Ni7Ge2Si2 (space group #156), at 9 GPa; r²SCAN; DOS within ~0.4 eV of EF 0.471 states/eV per atom
Ti4PtCu (space group #65); r²SCAN; DOS within ~0.4 eV of EF 0.760 states/eV per atom; highest phonon frequency at q = 0 for the cell used in the calculation 326.6 cm-1
TaW2Mo2Si10 (space group I4/mmm); r2SCAN+rVV10; DOS within ~0.4 eV of EF 0.156 states/eV per atom
Au6Si (space group #123), neutral vacant gold site (Vac_Au) (site 2 of 3), 28-atom cell; GGA-PBEsol; DOS within ~0.4 eV of EF 0.327 states/eV per atom